Simulation summary

## potassium hexacyanoplatinate (K₂Pt(CN)₆) in P-31m, hole-type charge carriers
HSE06 + SOC results
remark: The holes are so heavy that they may hop rather than move in bands, which the calculation assumes
Seebeck coefficient (1e+18 cm⁻³ doping, 900 K): 778 μV/K
Seebeck coefficient (1e+19 cm⁻³ doping, 900 K): 580 μV/K
Seebeck coefficient (1e+20 cm⁻³ doping, 900 K): 381 μV/K
Seebeck coefficient (1e+21 cm⁻³ doping, 900 K): 177 μV/K

## CrVN in P4/nmm
r2SCAN meta-GGA results
volume per atom: 9.9 A^3/atom